Task: estimate the HSE result for rhombohedral Ti2IrCo (space group R-3m).
Answer: total spin moment 0.00 μB per formula unit